Computed values

## CoDy₂Ge₂ in C2/m, No. 12
r2SCAN meta-GGA results
formation enthalpy: -0.78 eV atom⁻¹

## BeHg₂STe₂ in P3m1, No. 156
DFT (PBEsol) results
formation enthalpy: -0.09 eV atom⁻¹

## CV₂ in P3̄m1, No. 164
RPA@r2SCAN results
remark: doubtful: it includes the strain energy of another functional's geometry
formation enthalpy: -0.49 eV atom⁻¹
expt.: CV2 (phase not stated): formation enthalpy -35.4 kcal/mol (298 K)

## Sb₃ZnZr₂ in P4̄m2, No. 115
r2SCAN+rVV10 results
formation enthalpy: -0.62 eV atom⁻¹